First-principles data

MgVCo2 intermetallic (No. 123) | r2SCAN meta-GGA | convex hull distance ΔE_hull: 34 meV/atom | crystal binding energy relative to isolated atoms: 4.00 eV atom⁻¹ | electronic density of states at the Fermi level N(E_F): 0.39 per eV per atom | unrenormalised electronic heat capacity coefficient: 3.64 mJ/(mol K²) | crystallographic density D_x: 6.16 g/cc
Ca2CrMoO8 (I-4m2) | PET-OMAD-S (machine-learned potential) | direction-averaged CLTE at room temperature: 8.543 10⁻⁶/K | CTE perpendicular to c at room temperature: 0.664 10⁻⁶/K | CTE ∥ c at room temperature: 24.30 10⁻⁶/K | average Grüneisen parameter at room temperature: 0.857 | isobaric heat capacity at room temperature: 227.4 J/(mol K) | entropy at 298.15 K: 261.0 J/(mol K)
AuSn2 with 2 of 16 Sn atoms replaced by In | r2SCAN meta-GGA | ΔV/V on formation from the elements: 2.60 % | enthalpy of formation from the elements: -0.175 eV/atom | formation energy relative to competing phases: 0.015 eV/atom
BaF4O4Pd2Sr3 (No. 99) | r2SCAN meta-GGA | convex hull distance ΔE_hull: 63 meV/atom | crystal binding energy relative to isolated atoms: 5.00 eV atom⁻¹ | electronic density of states at the Fermi level N(E_F): 0.22 per eV per atom | unrenormalised electronic heat capacity coefficient: 7.4 mJ/(mol K²) | crystallographic density D_x: 5.76 g/cc
Zr4PdCu3 intermetallic (No. 8) | r2SCAN meta-GGA | convex hull distance ΔE_hull: 30 meV/atom | crystal binding energy relative to isolated atoms: 5.09 eV atom⁻¹ | electronic density of states at the Fermi level N(E_F): 0.71 per eV per atom | unrenormalised electronic heat capacity coefficient: 13.36 mJ/(mol K²) | crystallographic density D_x: 7.72 g/cc
hafnium nickel arsenide (Hf6NiAs2) (No. 189) | PBEsol+DMFT | electronic specific-heat coefficient γ: 13.806 mJ/(mol K²)
NaMnUSe4 (Imma) | r2SCAN+rVV10 | convex hull distance ΔE_hull: 73 meV/atom | crystal binding energy relative to isolated atoms: 4.25 eV atom⁻¹ | electronic density of states at the Fermi level N(E_F): 0.40 per eV per atom | unrenormalised electronic heat capacity coefficient: 6.58 mJ/(mol K²) | crystallographic density D_x: 5.85 g/cc | ΔH_f (incl. SOC): -1.204 eV atom⁻¹
Ba3Si6O9N4 (P3) | r2SCAN meta-GGA | heat capacity at 50 K and constant volume: 66 J/(mol K) | heat capacity at 100 K and constant volume: 150 J/(mol K) | heat capacity at 200 K and constant volume: 275 J/(mol K) | heat capacity at 298 K and constant volume: 356 J/(mol K) | heat capacity at 600 K and constant volume: 475 J/(mol K) | heat capacity at 1000 K and constant volume: 519 J/(mol K)
CeNiSiH2 (P63/mmc) | r2SCAN meta-GGA | convex hull distance ΔE_hull: 7 meV/atom | crystal binding energy relative to isolated atoms: 4.27 eV atom⁻¹ | electronic density of states at the Fermi level N(E_F): 0.44 per eV per atom | unrenormalised electronic heat capacity coefficient: 5.20 mJ/(mol K²) | crystallographic density D_x: 6.54 g/cc
manganese rhodium antimonide (MnRhSb6) (No. 12) | r2SCAN+rVV10 | convex hull distance ΔE_hull: 42 meV/atom | crystal binding energy relative to isolated atoms: 3.49 eV atom⁻¹ | electronic density of states at the Fermi level N(E_F): 0.31 per eV per atom | unrenormalised electronic heat capacity coefficient: 5.76 mJ/(mol K²) | crystallographic density D_x: 7.19 g/cc | ΔH_f (incl. SOC): -0.233 eV atom⁻¹
barium gold tin antimonide (BaAu4SnSb2) (No. 123) | r2SCAN+rVV10 | convex hull distance ΔE_hull: 69 meV/atom | crystal binding energy relative to isolated atoms: 3.70 eV atom⁻¹ | electronic density of states at the Fermi level N(E_F): 0.32 per eV per atom | unrenormalised electronic heat capacity coefficient: 5.92 mJ/(mol K²) | crystallographic density D_x: 10.7 g/cc | ΔH_f (incl. SOC): -0.375 eV atom⁻¹
amorphous La54Hf24Al22 oxynitride with 48% N | r2SCAN+rVV10 (remark: a learned potential made the glass) | vibrational entropy at 300 K: 2.78 k_B per atom | zero-point vibrational energy: 61.3 meV/atom